1. orthorhombic Cs2Te (Pnma): r2SCAN+rVV10 density 4.48 g/cm³, energy above competing phases -163 meV/atom, cohesive energy 2.61 eV/atom [measured: density 4.3 g/cm³ (pycnometric)]
2. Pd3Sn2Se2 (R-3m): PBEsol volume 19.6 Å³ per atom
3. trigonal SrCaLa (P-3m1): r2SCAN density 3.24 g/cm³, cohesive energy 2.59 eV/atom, states at Fermi level 0.56 per eV per atom
4. tetragonal AlPSe4 (I-4): PBE0 calculated smallest direct gap 3.243 eV
5. PbO2 (P-3m1): r2SCAN+rVV10 barrier to sliding 13.15 meV/Å², barrier to sliding, at the harder gap if there are two 13.15 meV/Å²
6. Tm3Mg (Fm-3m): PBE formation energy 0.06 eV per atom
7. rhombohedral BeBC3N3 (R3m): r2SCAN volume 17.5 Å³ per atom
8. VReGe2As2 (P21/m): r2SCAN density 9.16 g/cm³, cohesive energy 4.49 eV/atom, states at Fermi level 0.06 per eV per atom
9. rhombohedral Bi (R-3m), at 1 GPa: LDA calculated band gap 0.00 eV [measured: Bi (R-3m) at ambient pressure: smallest direct gap 0.01 eV (0 K, L-point gap of a semimetal, indirect band overlap)]
10. grimaldiite (CrO2H) (R-3m): r2SCAN+U density 4.15 g/cm³, energy above competing phases 15 meV/atom [measured: CrO2H (bracewellite, Pnma): density 4.286 g/cm³ (calculated from X-ray cell)]
11. tavorite Fe(SO4)F (C2/c), start: r²SCAN: spin-polarised G0W0 from r2SCAN (with PBEsol+U's spin-orbit coupling added) band gap by G0W0 from r2SCAN with spin-orbit coupling 4.21 eV, splitting of the conduction edge between the spins by G0W0 from r2SCAN with spin-orbit coupling 0.00 eV, margin from the conduction edge up to the lowest empty d level by G0W0 from r2SCAN with spin-orbit coupling 0.00 eV
12. monoclinic Gd2Cr2C3 (C2/m): r2SCAN density 7.83 g/cm³, cohesive energy 5.69 eV/atom, states at Fermi level 0.43 per eV per atom